Simulation summary

compound & space group & system & theory & remark & result \\
\hline
MgSrP3O2N5 & P21/c, no. 14 & substitutional Li impurity at the Sr site, in the growth that favours it most & r2SCAN with HSE06 band edges & further charges may be stable & defect formation energy at the valence band maximum (q = 0) 2.51 eV; defect formation energy at the valence band maximum (q = -1) 3.56 eV \\
SrLi2GeS4 & I-42m, no. 121 & substitutional Co impurity at the Li site, in the growth that favours it most & r2SCAN with HSE06 band edges & - & defect formation energy at the valence band maximum (q = +2) -1.18 eV; defect formation energy at the valence band maximum (q = +1) -1.14 eV; defect formation energy at the valence band maximum (q = 0) 0.70 eV; defect formation energy at the valence band maximum (q = -1) 4.46 eV; defect formation energy at the valence band maximum (q = -2) 7.40 eV \\
ordered Zr0.75Ti0.25O2 & I-42m, no. 121 & antisite Ti on the Zr sublattice, site 4d at 0 0.5 0.25, in the growth that favours it most & r2SCAN with HSE06 band edges & further charges may be stable & defect formation energy at the valence band maximum (q = +3) -2.30 eV; defect formation energy at the valence band maximum (q = +2) -1.48 eV; defect formation energy at the valence band maximum (q = 0) 0.32 eV; defect formation energy at the valence band maximum (q = -1) 4.57 eV \\
RuTe2 & Pa-3 & O on Te's site, in the growth that favours it most & r2SCAN with HSE06 band edges & further charges may be stable & defect formation energy at the valence band maximum (q = +4) 1.48 eV; defect formation energy at the valence band maximum (q = +3) 1.62 eV; defect formation energy at the valence band maximum (q = +2) 1.88 eV; defect formation energy at the valence band maximum (q = +1) 2.24 eV; defect formation energy at the valence band maximum (q = 0) 2.50 eV \\
Zn2Sn2As3N & C2 & Sn vacancy, in equilibrium with the phases into which the crystal would decompose & r2SCAN with HSE06 band edges & further charges may be stable & defect formation energy at the valence band maximum (q = +2) 1.39 eV; defect formation energy at the valence band maximum (q = 0) 1.47 eV \\
BeNa2SiO4 & P21/c, no. 14 & vacant Na site, site 4e at 0.26 0.68 0.14, in the growth that favours it most & r2SCAN with HSE06 band edges & further charges may be stable & defect formation energy at the valence band maximum (q = 0) 1.51 eV; defect formation energy at the valence band maximum (q = -1) 3.35 eV \\
MgZnSe2 & Pna21 & Zn on Mg's site, in the growth that favours it most & r2SCAN+rVV10 with HSE06 band edges & - & defect formation energy at the valence band maximum (q = +2) 0.89 eV; defect formation energy at the valence band maximum (q = 0) 0.02 eV \\
ordered In0.5Al0.5P & P-4m2, no. 115 & vacant P site, in the growth that favours it most & r2SCAN with HSE06 band edges & - & defect formation energy at the valence band maximum (q = -3) 9.10 eV \\
SrCu2O4 & I41/a & interstitial Cu, in equilibrium with the phases into which the crystal would decompose & r2SCAN with HSE06 band edges & further charges may be stable & defect formation energy at the valence band maximum (q = +2) -0.47 eV; defect formation energy at the valence band maximum (q = +1) 0.76 eV; defect formation energy at the valence band maximum (q = 0) 2.86 eV; defect formation energy at the valence band maximum (q = -1) 4.95 eV \\
NH4CsF2 & Pnma, no. 62 & vacant Cs site, in equilibrium with the phases into which the crystal would decompose & r2SCAN with HSE06 band edges & further charges may be stable & defect formation energy at the valence band maximum (q = -1) 5.61 eV \\
CoBO3 & R-3c, no. 167 & H in an interstitial position, in equilibrium with the phases into which the crystal would decompose & r2SCAN with HSE06 band edges & - & defect formation energy at the valence band maximum (q = +1) -0.17 eV \\
Ca2MgO3 & P-3m1 & O vacancy, site 2d at 1/3 2/3 0.85, in the growth that favours it most & r2SCAN with HSE06 band edges & further charges may be stable & defect formation energy at the valence band maximum (q = +2) -5.28 eV; defect formation energy at the valence band maximum (q = +1) -2.76 eV; defect formation energy at the valence band maximum (q = 0) 1.20 eV \\
ordered BeTe0.5Se0.5 & I-42d, no. 122 & Te self-interstitial, in the growth that favours it most & r2SCAN with HSE06 band edges & - & defect formation energy at the valence band maximum (q = +2) 3.49 eV; defect formation energy at the valence band maximum (q = +1) 3.90 eV \\
GaCuSeS & I212121, no. 24 & substitutional Pr impurity at the Cu site, in the growth that favours it most & r2SCAN with HSE06 band edges & further charges may be stable & defect formation energy at the valence band maximum (q = +2) 1.14 eV; defect formation energy at the valence band maximum (q = +1) 2.46 eV; defect formation energy at the valence band maximum (q = 0) 3.72 eV \\
HgCuAgSiS4 & I-4, no. 82 & substitutional La impurity at the Hg site, in the growth that favours it most & r2SCAN with HSE06 band edges & - & defect formation energy at the valence band maximum (q = +1) 0.34 eV; defect formation energy at the valence band maximum (q = 0) 1.78 eV; defect formation energy at the valence band maximum (q = -1) 3.79 eV \\
Mg2ZnP2 & P3m1 & P on Zn's site, in the growth that favours it most & r2SCAN with HSE06 band edges & - & defect formation energy at the valence band maximum (q = -3) 4.99 eV \\
I-Cu2WS4 & I-42m & interstitial S, in the growth that favours it most & r2SCAN+rVV10 with HSE06 band edges & - & defect formation energy at the valence band maximum (q = +2) 1.45 eV; defect formation energy at the valence band maximum (q = +1) 1.04 eV; defect formation energy at the valence band maximum (q = 0) 1.51 eV; defect formation energy at the valence band maximum (q = -1) 3.84 eV; defect formation energy at the valence band maximum (q = -2) 7.07 eV \\
MoLa6O12 & R-3, no. 148 & vacant La site, in the growth that favours it most & r2SCAN with HSE06 band edges & further charges may be stable & defect formation energy at the valence band maximum (q = +3) 1.31 eV; defect formation energy at the valence band maximum (q = +2) 2.05 eV; defect formation energy at the valence band maximum (q = +1) 3.47 eV; defect formation energy at the valence band maximum (q = 0) 4.70 eV; defect formation energy at the valence band maximum (q = -1) 6.25 eV; defect formation energy at the valence band maximum (q = -3) 9.27 eV \\
SnGa4S7 & Pc, no. 7 & substitutional Sb impurity at the Sn site, in the growth that favours it most & r2SCAN with HSE06 band edges & - & defect formation energy at the valence band maximum (q = +1) -1.16 eV; defect formation energy at the valence band maximum (q = 0) 1.09 eV; defect formation energy at the valence band maximum (q = -1) 3.35 eV; defect formation energy at the valence band maximum (q = -2) 6.11 eV; defect formation energy at the valence band maximum (q = -3) 8.37 eV \\
skutterudite CoAs3 & Im-3 & Se on As's site, in the growth that favours it most & r2SCAN with HSE06 band edges & further charges may be stable & defect formation energy at the valence band maximum (q = +1) 0.48 eV; defect formation energy at the valence band maximum (q = 0) 1.07 eV \\
Ca2Ti3O8 & C2/m & Er on Ca's site, in the growth that favours it most & r2SCAN with HSE06 band edges & further charges may be stable & defect formation energy at the valence band maximum (q = +1) -3.97 eV \\
Cu2HgSnSeS3 & Cm & interstitial H, in the growth that favours it most & r2SCAN with HSE06 band edges & - & defect formation energy at the valence band maximum (q = +1) 0.80 eV; defect formation energy at the valence band maximum (q = 0) 1.42 eV; defect formation energy at the valence band maximum (q = -1) 2.70 eV \\
Cu2CdGeSeS3 & Cm & In on Cd's site, in the growth that favours it most & r2SCAN with HSE06 band edges & - & defect formation energy at the valence band maximum (q = +1) -0.32 eV; defect formation energy at the valence band maximum (q = 0) 1.07 eV; defect formation energy at the valence band maximum (q = -1) 2.95 eV \\
InSbO4 & P21/c, no. 14 & Sb self-interstitial, in the growth that favours it most & r2SCAN with HSE06 band edges & - & defect formation energy at the valence band maximum (q = +3) -3.05 eV; defect formation energy at the valence band maximum (q = +2) -0.52 eV; defect formation energy at the valence band maximum (q = +1) 2.12 eV; defect formation energy at the valence band maximum (q = 0) 4.83 eV \\